DFT results

r2SCAN meta-GGA run on TaON (C2/m), at 600 K finished: frequency at 50% cumulative lattice thermal conductivity = 60 cm-1, frequency at 90% cumulative lattice thermal conductivity = 313 cm-1
r2SCAN+U run on Ni2P5O15 (P2/c), at 600 K finished: frequency at 50% cumulative lattice thermal conductivity = 60 cm-1, frequency at 90% cumulative lattice thermal conductivity = 194 cm-1
r2SCAN+U run on La7Mo7O30 (R-3), at 600 K finished: frequency at 50% cumulative lattice thermal conductivity = 41 cm-1, frequency at 90% cumulative lattice thermal conductivity = 217 cm-1
r2SCAN meta-GGA run on SrMnPtO6 (No. 149), at 600 K finished: frequency at 50% cumulative lattice thermal conductivity = 65 cm-1, frequency at 90% cumulative lattice thermal conductivity = 192 cm-1
r2SCAN+U run on CuFeAsO6 (No. 15), at 600 K finished: frequency at 50% cumulative lattice thermal conductivity = 90 cm-1, frequency at 90% cumulative lattice thermal conductivity = 275 cm-1
r2SCAN+rVV10 run on Mg3In2Se6 (No. 146), at 600 K finished: frequency at 50% cumulative lattice thermal conductivity = 28 cm-1, frequency at 90% cumulative lattice thermal conductivity = 75 cm-1
r2SCAN meta-GGA run on BaCa2Si3O9 (No. 2), at 300 K finished: frequency at 50% cumulative lattice thermal conductivity = 52 cm-1, frequency at 90% cumulative lattice thermal conductivity = 179 cm-1
r2SCAN+rVV10 run on Ba2Zn2P3 (C2/m), at 300 K finished: frequency at 50% cumulative lattice thermal conductivity = 39 cm-1, frequency at 90% cumulative lattice thermal conductivity = 130 cm-1
r2SCAN meta-GGA run on CuAl2O4 (No. 141), at 600 K finished: frequency at 50% cumulative lattice thermal conductivity = 149 cm-1, frequency at 90% cumulative lattice thermal conductivity = 475 cm-1
r2SCAN meta-GGA run on MgZnZrO4 (No. 74), at 300 K finished: frequency at 50% cumulative lattice thermal conductivity = 67 cm-1, frequency at 90% cumulative lattice thermal conductivity = 199 cm-1